Simulation summary

vdW-DF-cx predicts that Ni2InF8 in C2/m (remark: not the ground state) has a magnetic moment per atom of 0.28 Bohr magnetons per atom.
r²SCAN with HSE06 band edges gives a missing Sb atom (VSb) in CdSbS2Cl in Pnma (at the defect's most favorable μ limit) (remark: further charges may be stable) a charge-state +3 formation energy (E_F at the VB maximum) of -0.15 eV, a charge-state +2 formation energy (E_F at the VB maximum) of 0.22 eV, a charge-state +1 formation energy (E_F at the VB maximum) of 0.54 eV, a charge-state 0 formation energy (E_F at the VB maximum) of 2.21 eV, a charge-state -1 formation energy (E_F at the VB maximum) of 2.69 eV and a charge-state -3 formation energy (E_F at the VB maximum) of 4.85 eV.
r2SCAN predicts that La2RuRh3 in P63/mmc has a magnitude of e²qQ/h at the Ru site of 34.0 MHz, a highest-frequency Ru NQR line of 10.2 MHz, an electric field gradient V_zz at Rh of -8.30 ×10²¹ V/m² and an electric field gradient asymmetry η at the rhodium nucleus of 0.17.
r2SCAN gives VNi2PdPt in P21/m an electric field gradient V_zz at V of 1.21 ×10²¹ V/m², a magnitude of e²qQ/h at the V site of 1.53 MHz, a highest-frequency V NQR line of 0.327 MHz, an electric field gradient V_zz at Pd of 6.68 ×10²¹ V/m² and an electric field gradient asymmetry η at the palladium nucleus of 0.02.
HSE06 predicts that Ba2FeRuO6 in Fm-3m has a theoretical E_g of 2.31 eV.
r2SCAN gives a NdCoSi3(100) slab in I4mm (terminated by NdCoSi3 over NdCoSi3) a vertical relaxation of surface neodymium (negative towards the centre of the slab) of -0.08 angstrom and a vertical relaxation of surface cobalt (negative towards the centre of the slab) of -0.13 angstrom.
HSE06 + spin-orbit coupling gives SrZrSe3 in Pnma an intrinsic a-axis thermopower at 600 K of 332 μV/K, an intrinsic a-axis thermopower at 900 K of 234 μV/K, a b-axis Seebeck coefficient α_b (undoped, T = 600 K) of -158 μV/K and a b-axis Seebeck coefficient α_b (undoped, T = 900 K) of -141 μV/K.
r²SCAN+rVV10 gives rhombohedral BaTiO3(11-20) on SrNb2O6(010) a work of separation (WoS) of 2.07 J m⁻², a smallest cross-interface atomic separation of 1.93 angstrom and an interface dipole potential step ΔV of -0.0840 eV.